DFT-r2SCAN run on YNi2Sn2 (P4/nmm) finished: colour CIELAB (L*) = 71, colour CIELAB (a*) = 1, colour CIELAB (b*) = 4, colour CIELAB (C*) = 4
DFT-r2SCAN run on AlBa2Pd2 (C2/c) finished: colour CIELAB (L*) = 78, colour CIELAB (a*) = 1, colour CIELAB (b*) = 7, colour CIELAB (C*) = 7
DFT-r2SCAN run on Al2Cu3Sc (P6_3/mmc) finished: colour CIELAB (L*) = 80, colour CIELAB (a*) = 1, colour CIELAB (b*) = 1, colour CIELAB (C*) = 2
DFT-r2SCAN run on Ag3Au4Pd4 (Immm) finished: colour CIELAB (L*) = 80, colour CIELAB (a*) = 1, colour CIELAB (b*) = 2, colour CIELAB (C*) = 2
DFT-r2SCAN run on Au3IrZn4 (P4/mmm) finished: colour CIELAB (L*) = 86, colour CIELAB (a*) = 1, colour CIELAB (b*) = 9, colour CIELAB (C*) = 9
DFT-r2SCAN run on AuInTi (P6_3/mmc) finished: colour CIELAB (L*) = 72, colour CIELAB (a*) = 1, colour CIELAB (b*) = -1, colour CIELAB (C*) = 1
DFT-r2SCAN run on Cu8Mg3Y (R3m) finished: colour CIELAB (L*) = 86, colour CIELAB (a*) = 0.00, colour CIELAB (b*) = 13, colour CIELAB (C*) = 13
r²SCAN+rVV10 run on Bi3Ca (P-1) finished: colour CIELAB (L*) = 83, colour CIELAB (a*) = -1, colour CIELAB (b*) = 3, colour CIELAB (C*) = 3
DFT-r2SCAN run on HfRh (Pnma) finished: colour CIELAB (L*) = 75, colour CIELAB (a*) = 2, colour CIELAB (b*) = -1, colour CIELAB (C*) = 2
DFT-r2SCAN run on AgAuBa (P-6m2) finished: colour CIELAB (L*) = 80, colour CIELAB (a*) = -3, colour CIELAB (b*) = 4, colour CIELAB (C*) = 5
DFT-r2SCAN run on Ga4In3 (I4/mmm) finished: colour CIELAB (L*) = 97, colour CIELAB (a*) = 0.00, colour CIELAB (b*) = 0.00, colour CIELAB (C*) = 0.00
DFT-r2SCAN run on Ga2PdPtSr (P4/nmm) finished: colour CIELAB (L*) = 85, colour CIELAB (a*) = -1, colour CIELAB (b*) = 9, colour CIELAB (C*) = 9
DFT-r2SCAN run on Al14GaGe (Amm2) finished: colour CIELAB (L*) = 97, colour CIELAB (a*) = 0.00, colour CIELAB (b*) = 0.00, colour CIELAB (C*) = 0.00
DFT-r2SCAN run on Hf3Pd12Ga (P4/mmm) finished: colour CIELAB (L*) = 82, colour CIELAB (a*) = -4, colour CIELAB (b*) = -1, colour CIELAB (C*) = 4
r²SCAN+rVV10 run on Br9CdCs3Hg2 (P-3m1) finished: colour CIELAB (L*) = 44, colour CIELAB (a*) = 1, colour CIELAB (b*) = -3, colour CIELAB (C*) = 3
DFT-r2SCAN run on AsBaCuF (P4/nmm) finished: colour CIELAB (L*) = 54, colour CIELAB (a*) = -8, colour CIELAB (b*) = 0.00, colour CIELAB (C*) = 8
DFT-r2SCAN run on PTeY (Pnma) finished: colour CIELAB (L*) = 71, colour CIELAB (a*) = 0.00, colour CIELAB (b*) = -2, colour CIELAB (C*) = 2
DFT-r2SCAN run on NbSn4Ti (I4/mcm) finished: colour CIELAB (L*) = 75, colour CIELAB (a*) = 0.00, colour CIELAB (b*) = 0.00, colour CIELAB (C*) = 0.00
DFT-r2SCAN run on Ag2La3Ru (Immm) finished: colour CIELAB (L*) = 78, colour CIELAB (a*) = 6, colour CIELAB (b*) = 2, colour CIELAB (C*) = 6
DFT-r2SCAN run on BaCu3Ga2 (Cmcm) finished: colour CIELAB (L*) = 78, colour CIELAB (a*) = 2, colour CIELAB (b*) = 3, colour CIELAB (C*) = 4
DFT-r2SCAN run on Zr8Ti (I4/mmm) finished: colour CIELAB (L*) = 79, colour CIELAB (a*) = 3, colour CIELAB (b*) = 3, colour CIELAB (C*) = 4
DFT-r2SCAN run on Ag3Cu2Sc3 (P-62m) finished: colour CIELAB (L*) = 80, colour CIELAB (a*) = -2, colour CIELAB (b*) = 8, colour CIELAB (C*) = 8
DFT-r2SCAN run on C15 NpRu2 finished: colour CIELAB (L*) = 85, colour CIELAB (a*) = 1, colour CIELAB (b*) = 3, colour CIELAB (C*) = 3
DFT-r2SCAN run on ZnZr (Pm-3m) finished: colour CIELAB (L*) = 80, colour CIELAB (a*) = -3, colour CIELAB (b*) = 5, colour CIELAB (C*) = 6